DFT results

Within HSE06+D3, PoSe2 (space group P-3m1) is found to have a computed E_gap of 0.60 eV.